## rhombohedral CdZn₃SeTe₃ (#160), pressurized to 2 GPa
GGA-PBEsol results
min. optical phonon freq. at Γ (imag. as negative): 27.79 1/cm

## HfAlC2 (P4/mmm), +2.4% uniaxial strain along [001]
HISS results
min. optical phonon freq. at Γ (imag. as negative): 188.3 1/cm

## trigonal Al₆P₂AsSb₃ (#156)
PET-OMat-S (machine-learned potential) results
min. optical phonon freq. at Γ (imag. as negative): 35.35 1/cm

## tetragonal Hf₅Fe₄Ga (#123)
MACE-MPA-0 (machine-learned potential) results
min. optical phonon freq. at Γ (imag. as negative): 38.45 1/cm

## rhombohedral IrPt (#166)
HSE results
min. optical phonon freq. at Γ (imag. as negative): 59.29 1/cm

## trigonal RbScGeCl₆ (#149), -2.25% biaxial strain parallel to (101̄0), zero out-of-plane strain
MACE-MPA-0 (machine-learned potential) results
min. optical phonon freq. at Γ (imag. as negative): -26.64 1/cm

## tetragonal Ag₂CuVTe₄ (#111)
PET-OMAD-S (machine-learned potential) results
min. optical phonon freq. at Γ (imag. as negative): 36.86 1/cm
orientation-averaged phonon thermal conductivity at 300 K: 0.983 W/m-K
phonon thermal conductivity perpendicular to the c-axis at 300 K: 0.868 W/m-K
lattice thermal conductivity parallel to c (300 K): 1.213 W/m-K
mean κ_lat of the monoisotopic crystal at T = 300 K: 0.986 W/m-K

## ZrS2 (R-3m), -1% biaxial strain in the (0001) plane
rVV10 results
min. optical phonon freq. at Γ (imag. as negative): 19.80 1/cm

## monoclinic GeCu₂O₄ (#15), +1.2% [100] uniaxial strain
MACE-MPA-0+D3(BJ) (machine-learned potential) results
min. optical phonon freq. at Γ (imag. as negative): 104.1 1/cm

## PtCu2Al (I-4m2)
HSE results
min. optical phonon freq. at Γ (imag. as negative): 104.8 1/cm

## trigonal MgCa₂F₆ (#162), +3% [0001] uniaxial strain
GGA-PBEsol results
min. optical phonon freq. at Γ (imag. as negative): -52.37 1/cm
average electronic part of the relative permittivity: 2.173
orientationally averaged refractive index in the long-wavelength limit: 1.474
birefringence Δn (n_e − n_o): -0.041

## tetragonal GdTeF (#129)
SevenNet-l3i5+D3(BJ) (machine-learned potential) results
min. optical phonon freq. at Γ (imag. as negative): 59.43 1/cm

## LaCo2Ga2B (P4/mmm), +1.12% shear strain between [100] and [001]
r²SCAN results
min. optical phonon freq. at Γ (imag. as negative): 112.6 1/cm

## rhombohedral Mg₂LaTaO₆ (#146)
MACE-MPA-0 (machine-learned potential) results
min. optical phonon freq. at Γ (imag. as negative): 112.5 1/cm

## tetragonal W₃NbSi₈ (#123)
GGA-PBEsol results
min. optical phonon freq. at Γ (imag. as negative): 92.23 1/cm
ρ_ph(300 K) in the ab plane: 15.92 μΩ·cm
ρ_ph(300 K) along c: 33.23 μΩ·cm
λ_ep: 0.184
electronic mean free path at T = 300 K: 17.31 nm

## trigonal LuAl₂Si₂ (#164), biaxially strained by -1.6% in the (0001) plane
HSE results
min. optical phonon freq. at Γ (imag. as negative): 158.2 1/cm